DFT results

Formula & Space group & Theory & Remark & Result \\
\hline
SrZnCdGeSi & No. 5 & SOGGA & - & cell volume V (10 atoms) 206.7 Å³ \\
CrAsO4 & Imma & r2SCAN+U & - & conventional cell volume (72 atoms) 920.9 Å³; volume per atom 12.79 Å³ \\
orthorhombic Ag2SO4 & No. 70 & optB88-vdW & - & unit cell volume 781.8 Å³; number of formula units Z 8 \\
BaZn2 & No. 74 & DFT (r2SCAN) & - & cell volume (Z = 4) 309.2 Å³ \\
WC & No. 225 & DFT (LDA) & - & conventional cell volume (Z = 4) 81.32 Å³ \\
BaMgPH & No. 156 & DFT (r2SCAN) & - & unit-cell volume (4 atoms) 85.12 Å³ \\
Pt2PdTe3Se3 & P31m & HSE06+D3(BJ) & - & cell volume 187.0 Å³; number of formula units Z 1 \\
Ca4N3 & No. 220 & DFT (r2SCAN) & - & unit cell volume 431.5 Å³; number of atoms in the cell 28; volume per atom 15.41 Å³ \\
NbSb & No. 198 & hybrid DFT (HSE06) & - & cell volume (8 atoms) 157.7 Å³ \\
Pb3Nb2HfO9 & No. 164 & DFT-PBEsol & - & unit-cell volume (Z = 1) 201.6 Å³; volume per atom 13.44 Å³ \\
Zn3Al3SbAs2Se3 & No. 8 & hybrid DFT (HSE06) & - & cell volume (Z = 2) 578.0 Å³ \\
NbCoSe2 & No. 115 & rVV10 & - & volume of the conventional unit cell (4 atoms) 86.36 Å³; volume per atom 21.59 Å³ \\
MgPd & No. 123 & DFT (r2SCAN) & - & unit-cell volume (Z = 1) 31.38 Å³ \\
TiMoN & No. 109 & PET-OMat-S (machine-learned potential) & - & conventional cell volume (Z = 4) 148.5 Å³ \\
In4Ga3As6Sb & No. 160 & DFT (r2SCAN) & - & conventional cell volume (hexagonal axes, Z = 3) 1131 Å³; volume per atom 26.93 Å³ \\
Au2CuAsO4 & P1 & DFT-PBEsol & - & volume of the unit cell (Z = 1) 115.7 Å³; volume per atom 14.47 Å³ \\
SnGeS2Se2 & No. 6 & PET-OMat-S+D3(BJ) (machine-learned potential) & - & unit cell volume (6 atoms) 135.7 Å³; volume per atom 22.62 Å³ \\
MgVRh2 & No. 225 & DFT (r2SCAN) & - & unit cell volume (Z = 4) 225.0 Å³ \\
Ta3W3Mo2 & No. 71 & EAM (force field) & - & unit-cell volume (Z = 2) 264.0 Å³; volume per atom 16.50 Å³ \\
GeZrO3 & Pm-3m & DFT-PBE & - & volume of the unit cell (5 atoms) 69.90 Å³ \\
Zr3TiSe8 & No. 25 & SevenNet-0 (machine-learned potential) & doubtful: it relaxed to a cell whose proportions differ from the given one's by over 8% & unit cell volume 363.8 Å³; number of formula units Z 1; volume per atom 30.32 Å³ \\
Hg2Mn3VO8 & No. 2 & PBE+U & - & cell volume V (Z = 1) 181.6 Å³ \\
TaTiSi2 & Pmc21 & DFT-PBEsol & - & cell volume V 117.8 Å³; number of formula units Z 2 \\
LiScZrRu & F-43m & DFT-PBE & - & unit-cell volume 282.1 Å³; number of formula units Z 4 \\
Ho2LuRu2Si3 & No. 63 & DFT (r2SCAN) & - & unit cell volume (32 atoms) 596.2 Å³ \\
SrPbHf2O6 & P4/mmm & SevenNet-0 (machine-learned potential) & - & conventional cell volume 142.6 Å³; number of atoms in the cell 10; volume per atom 14.26 Å³ \\
Mg4ZnO5 & I4/mmm & DFT-PBEsol & - & unit cell volume (20 atoms) 188.4 Å³ \\
PdAs & P63/mmc & DFT (r2SCAN) & - & volume of the unit cell 69.72 Å³; number of formula units Z 2 \\
BaPt4In6 & No. 121 & r2SCAN+SOC & - & cell volume (22 atoms) 504.2 Å³ \\
UFeGa & No. 189 & DFT (r2SCAN) & doubtful & unit cell volume (Z = 3) 153.5 Å³; volume per atom 17.06 Å³ \\
CsCuScCl5 & No. 15 & r2SCAN+rVV10 & - & unit cell volume 874.9 Å³; number of atoms in the cell 32 \\
V8Mo3WNi4 & No. 139 & DFT-PBEsol & - & unit cell volume (32 atoms) 413.3 Å³ \\